According to r²SCAN, Bi2Ba4O9 (No. 2) has a centre of the most intense infrared absorption band of 238 1/cm, a highest infrared intensity among the vibrational modes of 1016 km/mol, a total infrared intensity of 10638 km/mol and a highest longitudinal-optic (LO) polar mode frequency of 642 1/cm.
At the r2SCAN+U and HSE06 level, Na3TiCl6 (sodium hexachlorotitanate(III)) (No. 14) shows a centre of the most intense infrared absorption band of 293 1/cm, a highest infrared intensity among the vibrational modes of 396 km/mol, a total infrared intensity of 1956 km/mol and a highest longitudinal-optic (LO) polar mode frequency of 354 1/cm.
According to r²SCAN, GaInF6 (No. 163) has a centre of the most intense infrared absorption band of 525 1/cm, a highest infrared intensity among the vibrational modes of 463 km/mol, a total infrared intensity of 1993 km/mol and a highest longitudinal-optic (LO) polar mode frequency of 628 1/cm.
According to r²SCAN, KN5 (Pnma) has a centre of the most intense infrared absorption band of 157 1/cm, a highest infrared intensity among the vibrational modes of 58.5 km/mol, a total infrared intensity of 229 km/mol and a highest longitudinal-optic (LO) polar mode frequency of 1258 1/cm.
At the r²SCAN level, zinc chloroborate boracite shows a centre of the most intense infrared absorption band of 996 1/cm, a highest infrared intensity among the vibrational modes of 2677 km/mol, a total infrared intensity of 20632 km/mol and a highest longitudinal-optic (LO) polar mode frequency of 1415 1/cm.
At the r2SCAN+rVV10 and r2SCAN level, MgZn4Te5 (P3m1) shows a centre of the most intense infrared absorption band of 176 1/cm, a highest infrared intensity among the vibrational modes of 519 km/mol, a total infrared intensity of 1621 km/mol and a highest longitudinal-optic (LO) polar mode frequency of 304 1/cm.
According to r2SCAN+U and HSE06, Ba2SnVO6 (I4/mmm) has a centre of the most intense infrared absorption band of 257 1/cm, a highest infrared intensity among the vibrational modes of 4160 km/mol, a total infrared intensity of 12763 km/mol and a highest longitudinal-optic (LO) polar mode frequency of 744 1/cm.
At the r²SCAN level, Zn4KSb3O12 (No. 146) shows a centre of the most intense infrared absorption band of 517 1/cm, a highest infrared intensity among the vibrational modes of 2017 km/mol, a total infrared intensity of 11725 km/mol and a highest longitudinal-optic (LO) polar mode frequency of 722 1/cm.
According to PBEsol+U, black dioptase (CuSiO3) (R-3) has a centre of the most intense infrared absorption band of 1012 1/cm, a highest infrared intensity among the vibrational modes of 612 km/mol, a total infrared intensity of 3244 km/mol and a highest longitudinal-optic (LO) polar mode frequency of 1071 1/cm.
At the r2SCAN+rVV10 and r2SCAN level, HfZr3S8 (R-3m) shows a centre of the most intense infrared absorption band of 158 1/cm, a highest infrared intensity among the vibrational modes of 8209 km/mol, a total infrared intensity of 9355 km/mol and a highest longitudinal-optic (LO) polar mode frequency of 345 1/cm.
According to r2SCAN+U and HSE06, RbFeCl3·2H2O (Pcca) has a centre of the most intense infrared absorption band of 3487 1/cm, a highest infrared intensity among the vibrational modes of 2093 km/mol, a total infrared intensity of 7218 km/mol and a highest longitudinal-optic (LO) polar mode frequency of 3545 1/cm.
According to r2SCAN+U and HSE06, RhFeZnO4 (No. 74) has a centre of the most intense infrared absorption band of 516 1/cm, a highest infrared intensity among the vibrational modes of 774 km/mol, a total infrared intensity of 4409 km/mol and a highest longitudinal-optic (LO) polar mode frequency of 653 1/cm.
At the r2SCAN and HSE06 level, AgPd2F5 (C2/m) shows a centre of the most intense infrared absorption band of 505 1/cm, a highest infrared intensity among the vibrational modes of 381 km/mol, a total infrared intensity of 1490 km/mol and a highest longitudinal-optic (LO) polar mode frequency of 559 1/cm.
At the r2SCAN+rVV10 and r2SCAN level, alpha-Hg2MoO4 (C2/c) shows a centre of the most intense infrared absorption band of 583 1/cm, a highest infrared intensity among the vibrational modes of 3814 km/mol, a total infrared intensity of 8426 km/mol and a highest longitudinal-optic (LO) polar mode frequency of 900 1/cm.
At the r²SCAN level, BaSi7P10 (No. 1) shows a centre of the most intense infrared absorption band of 503 1/cm, a highest infrared intensity among the vibrational modes of 1029 km/mol, a total infrared intensity of 7073 km/mol and a highest longitudinal-optic (LO) polar mode frequency of 535 1/cm.
At the r2SCAN and PBEsol+U level, MnCr2Se4 (C2/m) shows a centre of the most intense infrared absorption band of 245 1/cm, a highest infrared intensity among the vibrational modes of 519 km/mol, a total infrared intensity of 1735 km/mol and a highest longitudinal-optic (LO) polar mode frequency of 284 1/cm.
At the r2SCAN+rVV10 and r2SCAN level, Ba2OTe (No. 129) shows a centre of the most intense infrared absorption band of 218 1/cm, a highest infrared intensity among the vibrational modes of 1086 km/mol, a total infrared intensity of 2056 km/mol and a highest longitudinal-optic (LO) polar mode frequency of 433 1/cm.
According to r²SCAN, Ga6Sr5O14 (No. 14) has a centre of the most intense infrared absorption band of 515 1/cm, a highest infrared intensity among the vibrational modes of 1756 km/mol, a total infrared intensity of 13539 km/mol and a highest longitudinal-optic (LO) polar mode frequency of 766 1/cm.
According to r²SCAN, In2Sc4O9 (No. 165) has a centre of the most intense infrared absorption band of 412 1/cm, a highest infrared intensity among the vibrational modes of 3089 km/mol, a total infrared intensity of 15153 km/mol and a highest longitudinal-optic (LO) polar mode frequency of 692 1/cm.
According to r²SCAN, RbLiMoO4 (Cc) has a centre of the most intense infrared absorption band of 840 1/cm, a highest infrared intensity among the vibrational modes of 700 km/mol, a total infrared intensity of 3489 km/mol and a highest longitudinal-optic (LO) polar mode frequency of 934 1/cm.
According to r2SCAN+rVV10 and r2SCAN, Bi3ScS6 (R-3) has a centre of the most intense infrared absorption band of 208 1/cm, a highest infrared intensity among the vibrational modes of 2026 km/mol, a total infrared intensity of 8474 km/mol and a highest longitudinal-optic (LO) polar mode frequency of 347 1/cm.
According to r²SCAN, BaReH9 (barium rhenium hydride) (No. 63) has a centre of the most intense infrared absorption band of 1881 1/cm, a highest infrared intensity among the vibrational modes of 1266 km/mol, a total infrared intensity of 4831 km/mol and a highest longitudinal-optic (LO) polar mode frequency of 2137 1/cm.
According to r²SCAN, PdYF5 (No. 2) has a centre of the most intense infrared absorption band of 503 1/cm, a highest infrared intensity among the vibrational modes of 599 km/mol, a total infrared intensity of 2164 km/mol and a highest longitudinal-optic (LO) polar mode frequency of 613 1/cm.
At the r2SCAN+U and HSE06 level, CrGa2SbO8 (No. 65) shows a centre of the most intense infrared absorption band of 144 1/cm, a highest infrared intensity among the vibrational modes of 4376 km/mol, a total infrared intensity of 16014 km/mol and a highest longitudinal-optic (LO) polar mode frequency of 802 1/cm.
At the r2SCAN+rVV10 and r2SCAN level, Ag2SiSe3 (Cc) shows a centre of the most intense infrared absorption band of 460 1/cm, a highest infrared intensity among the vibrational modes of 320 km/mol, a total infrared intensity of 1157 km/mol and a highest longitudinal-optic (LO) polar mode frequency of 479 1/cm.
At the r2SCAN+U+rVV10 and HSE06 level, Cr2ZnF12 (No. 2) shows a centre of the most intense infrared absorption band of 713 1/cm, a highest infrared intensity among the vibrational modes of 1071 km/mol, a total infrared intensity of 5707 km/mol and a highest longitudinal-optic (LO) polar mode frequency of 807 1/cm.
At the r2SCAN+U and HSE06 level, MoY2O5 (No. 62) shows a centre of the most intense infrared absorption band of 360 1/cm, a highest infrared intensity among the vibrational modes of 1937 km/mol, a total infrared intensity of 7143 km/mol and a highest longitudinal-optic (LO) polar mode frequency of 686 1/cm.
According to r2SCAN+rVV10 and r2SCAN, Ca3Sb2Te2S4 (R-3m) has a centre of the most intense infrared absorption band of 224 1/cm, a highest infrared intensity among the vibrational modes of 1990 km/mol, a total infrared intensity of 7072 km/mol and a highest longitudinal-optic (LO) polar mode frequency of 335 1/cm.
At the r²SCAN level, RbLaW2O8 (rubidium lanthanum tungstate) (No. 12) shows a centre of the most intense infrared absorption band of 573 1/cm, a highest infrared intensity among the vibrational modes of 2382 km/mol, a total infrared intensity of 10684 km/mol and a highest longitudinal-optic (LO) polar mode frequency of 943 1/cm.
At the r²SCAN level, KLi2As (Pmmn) shows a centre of the most intense infrared absorption band of 315 1/cm, a highest infrared intensity among the vibrational modes of 336 km/mol, a total infrared intensity of 858 km/mol and a highest longitudinal-optic (LO) polar mode frequency of 455 1/cm.
According to r²SCAN, Hg2GeO4 (No. 70) has a centre of the most intense infrared absorption band of 706 1/cm, a highest infrared intensity among the vibrational modes of 1352 km/mol, a total infrared intensity of 3876 km/mol and a highest longitudinal-optic (LO) polar mode frequency of 797 1/cm.
According to r²SCAN, CuAl5S8 (F-43m) has a centre of the most intense infrared absorption band of 390 1/cm, a highest infrared intensity among the vibrational modes of 3554 km/mol, a total infrared intensity of 8172 km/mol and a highest longitudinal-optic (LO) polar mode frequency of 486 1/cm.